DFT results

r2SCAN+rVV10 gives CeMg(PO4)2 (I-4m2) a cell volume V of 275.0 Å³, a number of formula units Z of 2 and a volume per atom of 11.46 Å³.
r2SCAN+rVV10 gives NiTiTe4 (P2/m) a unit cell volume (Z = 1) of 153.7 Å³ and a volume per atom of 25.62 Å³.
PET-OMat-S (machine-learned potential) predicts that L10 VIr has a volume of the conventional unit cell of 27.81 Å³, a number of formula units Z of 1 and a volume per atom of 13.91 Å³.
LDA gives Pt2Mo-type VNi2 (Immm) a volume of the conventional unit cell of 63.86 Å³ and a number of formula units Z of 2.
MS0 predicts that TiPtAl (P63/mmc) has a cell volume of 90.70 Å³ and a number of atoms in the cell of 6.
r²SCAN gives TaTiPd2Cu2Al2 (P-4m2) a unit-cell volume (8 atoms) of 116.1 Å³.
vdW-DF-cx gives WPtCu (I4mm) a unit-cell volume (Z = 2) of 84.78 Å³.
PET-OMAD-S+D3(BJ) (machine-learned potential) predicts that Cd4BrCl7 (Pm) has a cell volume V of 285.4 Å³ and a number of formula units Z of 1.
PBE predicts that Ti4TaNb5 (P4/mmm) has a volume of the conventional unit cell of 177.8 Å³, a number of formula units Z of 1 and a volume per atom of 17.78 Å³.
r²SCAN gives YMnFeGe2 (I-4m2) (remark: doubtful) a volume of the conventional unit cell (10 atoms) of 172.9 Å³.
PET-OMat-S (machine-learned potential) gives Pt2Ni2SiGe3 (Pm) a cell volume V of 119.3 Å³, a number of atoms in the cell of 8 and a volume per atom of 14.92 Å³.
SevenNet-0 (machine-learned potential) gives Mg3ZnO2S2 (Pmm2) a unit-cell volume (8 atoms) of 114.9 Å³.